Computed values

K2AgGaF6 (Fm-3m, No. 225) | r2SCAN | electric field gradient Vzz at K 0.00 ×10²¹ V/m² | electric field gradient Vzz at Ag 0.00 ×10²¹ V/m² | electric field gradient Vzz at Ga 0.00 ×10²¹ V/m² | electric field gradient Vzz at F 9.66 ×10²¹ V/m² | quadrupole asymmetry parameter for fluorine 0.00
SrPd3P (P4mm, No. 99) | r2SCAN | electric field gradient Vzz at Sr -0.76 ×10²¹ V/m² | quadrupole asymmetry parameter for strontium 0.00 | absolute value of the nuclear quadrupole coupling constant of strontium 5.59 MHz | maximum strontium nuclear quadrupole resonance (NQR) frequency 0.931 MHz | electric field gradient Vzz at P -1.39 ×10²¹ V/m² | quadrupole asymmetry parameter for phosphorus 0.00
NiCoAsO6 (P-31c, No. 163) | r2SCAN+U | electric field gradient Vzz at Ni 0.30 ×10²¹ V/m² | quadrupole asymmetry parameter for nickel 0.00 | absolute value of the nuclear quadrupole coupling constant of nickel 1.19 MHz | maximum nickel nuclear quadrupole resonance (NQR) frequency 0.596 MHz | electric field gradient Vzz at Co 10.7 ×10²¹ V/m² | quadrupole asymmetry parameter for cobalt 0.00
SrAg2Zn4 (I4/mmm, No. 139) | r2SCAN | electric field gradient Vzz at Zn -2.26 ×10²¹ V/m² | quadrupole asymmetry parameter for zinc 0.38 | absolute value of the nuclear quadrupole coupling constant of zinc 6.66 MHz | maximum zinc nuclear quadrupole resonance (NQR) frequency 1.94 MHz